Computed values

antiferrodistortive strontium titanate, +3.6% shear strain between [110] and [001]; GGA-PBEsol (remark: doubtful: two programs disagree under PBEsol); lowest optical phonon at the zone centre (negative if imaginary): -92.88 cm⁻¹
γ-CuTi-type AgTi, +2.4% shear strain between [100] and [001]; MACE-MPA-0 (machine-learned potential); lowest optical phonon at the zone centre (negative if imaginary): 83.41 cm⁻¹